DFT results

Task: estimate the r²SCAN result for K2NaSb in F-43m.
Answer: unit cell volume (16 atoms) 529.9 Å³ and volume per atom 33.12 Å³

Q: What does PET-OMat-S (machine-learned potential) give for Ba4PtLi in C2/m?
A: The unit cell volume (Z = 2) is 615.0 Å³.

Q: What does GGA-PBEsol give for TaRh in P4/mmm?
A: The unit cell volume is 30.73 Å³ and the number of formula units Z is 1.

Task: estimate the r²SCAN result for the Hf-Co-Cu-Rh compound Hf₄Co₂CuRh in P4/mmm.
Answer: unit cell volume (Z = 1) 131.3 Å³

Q: What does PET-OMAD-S (machine-learned potential) give for Bi₂O₂Se in I4/mmm?
A: The unit cell volume is 181.9 Å³, the number of formula units Z is 2 and the volume per atom is 18.19 Å³.

Q: What does r²SCAN+rVV10 give for the potassium sodium yttrium fluoride K₂NaYF₆ in P2₁/c?
A: The unit cell volume is 320.0 Å³ and the number of atoms in the cell is 20.

Q: What does r²SCAN give for HfGeSi in Cmcm?
A: The unit cell volume is 204.0 Å³ and the number of atoms in the cell is 12.

Q: What does r²SCAN give for the La-Ir-Ga compound LaIr₂Ga₅ in Immm?
A: The unit cell volume is 295.7 Å³, the number of atoms in the cell is 16 and the volume per atom is 18.48 Å³.

Task: estimate the MACE-MPA-0 (machine-learned potential) result for In₄SbAs₃ in P-43m.
Answer: unit cell volume (8 atoms) 250.7 Å³

Q: What does r²SCAN give for Ba₆Tc₂N₆O in R-3?
A: The unit cell volume (hexagonal axes, 45 atoms) is 993.4 Å³ and the volume per atom is 22.08 Å³.

Q: What does PET-OMAD-S (machine-learned potential) give for the Mg-Y-Cu compound Mg₃YCu₄ in P4/mmm?
A: The unit cell volume (Z = 1) is 132.5 Å³.

Task: estimate the PET-MAD-S 1.6 (machine-learned potential) result for CsPbBr2I in P4/mmm.
Answer: unit cell volume 223.9 Å³ and number of formula units Z 1